At the r2SCAN meta-GGA level, ZnTi$_{4}$C$_{3}$ (space group P6$_{3}$/mmc, no. 194) shows a cell volume of 191.5 Å³ and a number of atoms in the cell of 16.
According to DFT (PBE), ordered Sn$_{0.5}$Ge$_{0.25}$Si$_{0.25}$ (space group P3m1, no. 156) has a cell volume (4 atoms) of 115.1 Å³.
According to HSE06 hybrid DFT, Al$_{3}$Ir$_{6}$Y$_{2}$B (space group P-6m2, no. 187) has a cell volume (12 atoms) of 191.6 Å³.
According to r2SCAN meta-GGA, AgCs$_{2}$Fr$_{3}$SbP (space group R3m, no. 160) has a cell volume (hexagonal axes) of 1055 Å³ and a number of atoms in the cell of 24.
At the r2SCAN meta-GGA level, Ni2Si (space group Pnma) shows a cell volume (Z = 4) of 127.8 Å³ and a volume per atom of 10.65 Å³.
According to r2SCAN+rVV10, Cd$_{2}$K$_{3}$F$_{7}$ (space group Cmc2$_{1}$, no. 36) has a cell volume of 811.7 Å³ and a number of formula units Z of 4.
According to r2SCAN meta-GGA, Fe$_{2}$CoSiN$_{4}$ (space group Pmn2$_{1}$, no. 31) has a cell volume (Z = 2) of 170.9 Å³ and a volume per atom of 10.68 Å³.
At the SCAN+rVV10 level, Tl$_{2}$IrPO$_{8}$ (space group Cmmm, no. 65) shows a cell volume (Z = 2) of 278.6 Å³ and a volume per atom of 11.61 Å³.
According to r2SCAN meta-GGA, Al$_{2}$YB$_{2}$ (space group I4/mmm, no. 139) has a cell volume (Z = 2) of 131.6 Å³ and a volume per atom of 13.16 Å³.
According to DFT-LDA, SiO2 (space group Fd-3m) has a cell volume of 402.7 Å³ and a number of formula units Z of 8.
At the r2SCAN meta-GGA level, Co$_{5}$B$_{2}$P (space group I4/mcm, no. 140) shows a cell volume (32 atoms) of 292.2 Å³ and a volume per atom of 9.130 Å³.
According to r2SCAN+U+rVV10, MnSnCl4 (space group Fdd2) has a cell volume of 1244 Å³ and a number of formula units Z of 8.
According to DFT (PBEsol), Al$_{4}$Sb$_{3}$P (space group P-43m, no. 215) has a cell volume of 213.5 Å³ and a number of formula units Z of 1.
At the SevenNet-0 (machine-learned potential) level, Ta$_{2}$ScYO$_{8}$ (space group P2, no. 3) shows a cell volume (Z = 1) of 151.4 Å³.
According to DFT (PBEsol), FeMn$_{2}$B$_{2}$ (space group P4/mbm, no. 127) has a cell volume of 84.47 Å³, a number of formula units Z of 2 and a volume per atom of 8.447 Å³.
At the r2SCAN+rVV10 level, Rb$_{2}$SiAs$_{2}$ (space group Ibam, no. 72) shows a cell volume of 633.2 Å³, a number of atoms in the cell of 20 and a volume per atom of 31.66 Å³.
At the r2SCAN meta-GGA level, Al$_{3}$Ga$_{2}$IrSc$_{3}$ (space group P-62m, no. 189) shows a cell volume (9 atoms) of 158.0 Å³.
At the r2SCAN meta-GGA level, Zn$_{2}$BeMgSe$_{4}$ (space group C2, no. 5) shows a cell volume of 352.6 Å³, a number of atoms in the cell of 16 and a volume per atom of 22.04 Å³.
At the r2SCAN meta-GGA level, Re$_{2}$Cu$_{5}$O$_{10}$ (space group P-1, no. 2) shows a cell volume of 263.0 Å³ and a number of atoms in the cell of 17.
At the HSE06 hybrid DFT level, TiHf$_{2}$Si$_{2}$ (space group C2/m, no. 12) shows a cell volume (20 atoms) of 347.7 Å³.
According to r2SCAN meta-GGA, Hf3TiO8 (space group C2/m) has a cell volume (24 atoms) of 288.1 Å³ and a volume per atom of 12.01 Å³.
According to r2SCAN meta-GGA, ordered Sn$_{0.7}$Ge$_{0.3}$ (space group C2/m, no. 12) has a cell volume (40 atoms) of 1256 Å³.
According to DFT (PBEsol), Al$_{3}$Ga$_{2}$N$_{5}$ (space group Imm2, no. 44) has a cell volume of 216.5 Å³ and a number of formula units Z of 2.
According to DFT (PBE), rhodium dioxide (space group P4$_{2}$/mnm, no. 136) has a cell volume of 63.77 Å³ and a number of formula units Z of 2.